DFT results

AgCu$_2$Ti (#119); DFT-r2SCAN; formation energy 0.08 eV per atom
Co$_3$Ir$_5$ (#65); DFT-r2SCAN; largest spin moment within a sphere 2.05 μB
RbInTe (#63); r2SCAN+rVV10; interband ε2 (0.5 eV) 7.4; interband ε2 (0.75 eV) 5.8; interband ε2 (1 eV) 11; interband ε2 (1.25 eV) 3.2; interband ε2 (1.5 eV) 1.3; interband ε2 (2 eV) 0.95
Au$_7$GeBi$_2$ (#115); DFT-r2SCAN; permittivity at 633 nm (ε1) -16; permittivity at 633 nm (ε2) 21
Pd$_2$AuCuSn$_4$, thin film exposing the (10$\bar{1}$0) face, thickness ≈ 11 Å, Sb substituted for the outermost Sn; HISS+SOC; density of states within about 0.2 eV of the Fermi level 0.374 states/eV per atom
Y$_3$RhIn$_2$Al$_3$ (#189); DFT-r2SCAN; mean Bader basin volume (Y) 16.6 Å³; mean Bader basin volume (Rh) 31.9 Å³; mean Bader basin volume (In) 33.3 Å³; mean Bader basin volume (Al) 15.9 Å³
Hf$_3$Mn$_2$Au (#123); DFT-r2SCAN; mean Bader basin volume (Hf) 16.1 Å³; mean Bader basin volume (Mn) 18.3 Å³; mean Bader basin volume (Au) 24.3 Å³
In$_2$SiS$_2$Se (#2); rVV10; electron effective mass 0.40 electron masses